r²SCAN gives tetragonal W₂Mn₅AlB₂ (P4/mbm) a cell volume per atom of 11 Å³ per atom. r2SCAN+rVV10 gives tetragonal RbCaAs (P4/nmm) (at 300 K) a phonon frequency at which cumulative κ_lat reaches 50% of the total of 60 cm-1 and a phonon frequency at which cumulative κ_lat reaches 90% of the total of 199 cm-1. r²SCAN predicts that tetragonal ThMn₂Ge₂ (I4/mmm) has a Fermi-level density of states g(E_F) in the presence of SOC of 0.26 per eV per atom. HSE predicts that monoclinic NaLaMgTeO₆ (P2₁/m) has a high-frequency relative permittivity of 3.45, a refractive index of 1.86, a n_max − n_min of 0.057, a reflectivity below the band gap of 0.090 and an electronic contribution to the polarizability of 13.0 Å³ per formula unit. r²SCAN predicts that rhombohedral YBe₃P₃ (R3̄) has an electron DOS mass m_de of 1.8 m0, an effective conduction band density of states (300 K) of 5.9e+19 cm⁻³, a CB1–CB2 separation of 0.46 eV, an effective mass of holes of 0.34 m0, a hole DOS effective mass of 0.61 m0 and an effective valence band density of states (300 K) of 1.2e+19 cm⁻³. r2SCAN+U gives triclinic Fe₂InSnO₆ (P1) a B/G ratio of 2.70, a compressional wave velocity of 6.56 km/s, a transverse acoustic velocity of 3.27 km/s, a mean sound speed of 3.67 km/s, a T_Debye of 484 K and a κ_min of 1.4 W/mK. r²SCAN gives trigonal CoAg₄Cu₃ (P3m1) (-0.75% biaxial strain in the (10-10) plane) a N(E) within ~0.2 eV of E_F of 0.383 states/eV per atom, a spin polarization near E_F of -28.15 %, a largest atomic spin magnetic moment of 2.054 μ_B, an energy relative to the unstrained structure of 0.733 meV per atom and a half-trace of the in-plane stress tensor (compression negative) of -1.120 GPa. GGA-PBEsol predicts that the (110) surface of Pt2Ni3 (I4/mmm) (7.6 Å film) has a surface energy σ of 2.3 J m⁻². r²SCAN gives hexagonal ZrIrSi (P6̄2m) (remark: metallic, and in good metals electrons carry most of the heat) a B/G ratio of 1.88, a compressional wave velocity of 5.92 km/s, a transverse acoustic velocity of 3.30 km/s, a mean sound speed of 3.68 km/s, a T_Debye of 435 K and a κ_min of 1.1 W/mK. r²SCAN gives monoclinic V₄CrAl (C2/m) an elastic stiffness C44 of 90.6 GPa, an elastic stiffness C55 of 71.0 GPa, an elastic stiffness C66 of 59.9 GPa, an elastic stiffness C15 of -8.6 GPa, an elastic stiffness C25 of 0.5 GPa and an elastic stiffness C35 of -18.4 GPa. GGA-PBEsol predicts that Na2YLaTe4 (P2/m) has a cell volume per atom of 32 Å³ per atom. r²SCAN predicts that orthorhombic Cu₂O₃ (Fdd2) has a compression modulus of 118 GPa. r2SCAN+rVV10 with HSE06 band edges gives antisite lithium on the thallium sublattice in tetragonal LiTlS (P4/nmm) (in the growth that favours it most) a defect formation enthalpy with the Fermi energy at midgap of 0.72 eV. r²SCAN gives Fe₆₈Si₁₆Zr₁₆ metallic glass (remark: a learned potential made the glass) a harmonic lattice specific heat C_V at 100 K of 0.236 J g⁻¹ K⁻¹, a harmonic lattice specific heat C_V at 150 K of 0.317 J g⁻¹ K⁻¹, a harmonic lattice specific heat C_V at 200 K of 0.360 J g⁻¹ K⁻¹, a harmonic lattice specific heat C_V at 250 K of 0.384 J g⁻¹ K⁻¹, a harmonic lattice specific heat C_V at room temperature of 0.399 J g⁻¹ K⁻¹ and a harmonic lattice specific heat C_V at 400 K of 0.415 J g⁻¹ K⁻¹. r²SCAN gives trigonal V₄Cr₃Fe₂ (P3̄m1) a plasma frequency ω_p of 2.36 eV, an RMS Fermi velocity of 1.87 ×10⁵ m/s, a figure of merit ρ_0λ of 19.9 ×10⁻¹⁶ Ω m², a smallest intraband plasma frequency of 1.34 eV, a largest intraband plasma frequency of 2.73 eV and a ρλ along the most favorable axis of 14.7 ×10⁻¹⁶ Ω m². r2SCAN+U predicts that orthorhombic Bi₂NiRuO₈ (Cmmm) has an energy offset ΔE to the next same-spin valence band of 0.36 eV.